Crystal & Symmetry & System & Theory & Remark & Result \\
\hline
LaCu2As2O4Se2 & C2/m & - & r²SCAN & - & Vzz at the La nucleus 3.48 ×10²¹ V/m²; La-site field-gradient asymmetry parameter 0.89; La quadrupolar coupling constant CQ (absolute value) 17.3 MHz; highest ν_NQR(La) 3.39 MHz; Vzz at the Cu nucleus 2.78 ×10²¹ V/m²; Cu-site field-gradient asymmetry parameter 0.22 \\
HfZr3Si4 & Pm & - & r²SCAN & - & PDOS(EF) of hafnium 5d orbitals per eV per atom of Hf 0.32; PDOS(EF) of zirconium 4d orbitals per eV per atom of Zr 0.34; PDOS(EF) of silicon 3p orbitals per eV per atom of Si 0.061 \\
MnZr6Si2 & No. 189 & - & r²SCAN & - & unscreened Drude plasma frequency ħω_p 2.54 eV; lowest principal unscreened plasma frequency 2.02 eV; lowest plasmon energy 16.88 eV; −ε1/ε2 at 633 nm 0.04; solar energy absorption of an opaque layer 42 %; light transmittance τv of a 10 nm layer 24 % \\
C9H12N2O3 & No. 2 & - & r2SCAN+rVV10 & - & bulk-to-shear modulus ratio 2.32; longitudinal wave velocity 3.98 km s⁻¹; transverse sound velocity 2.08 km s⁻¹; average sound velocity 2.33 km s⁻¹; Debye temperature TD 341 K; minimum lattice thermal conductivity 1.1 W/(m K) \\
Ga3Pd9Sr & No. 12 & - & r²SCAN & - & Vzz at the Sr nucleus -1.28 ×10²¹ V/m²; Sr-site field-gradient asymmetry parameter 0.15; Sr quadrupolar coupling constant CQ (absolute value) 9.43 MHz; highest ν_NQR(Sr) 1.57 MHz \\
SrCu4As2 & R-3m & (0001) surface, ending in Cu over Cu and As & r²SCAN & - & work function 3.88 eV \\
C6H8MnN8O4 & Pnnm & - & r2SCAN+rVV10 & - & mean-field ordering temperature 24 K; Weiss constant θ -24 K; bandwidth of spin-wave excitations 2.5 meV; maximum magnon propagation speed 2.1 km s⁻¹ \\
non-crystalline Hf18.2Sc18.2O63.6 & - & - & r2SCAN+rVV10 & a learned potential made the glass & volumetric mass density 6.92 g cm⁻³ \\
Zr6C2ON3 & C2/m & - & r²SCAN & - & interband contribution to ε2 at 0.5 eV 48; interband contribution to ε2 at 0.75 eV 66; interband contribution to ε2 at 1 eV 56; interband contribution to ε2 at 1.25 eV 30; interband contribution to ε2 at 1.5 eV 15; interband contribution to ε2 at 2 eV 5.2 \\
ZrNBr & R-3m & S on N's site & HSE06 & - & (+1/0) donor level above the valence band 2.27 eV; (+1/0) donor level below the conduction band 0.10 eV \\
GaAgSe2O8 & No. 12 & -3% biaxial strain parallel to (001) & PBEsol & - & ε(0) 10.7 \\
GeVO2 & No. 166 & - & r²SCAN & - & E_form -1.82 eV/atom \\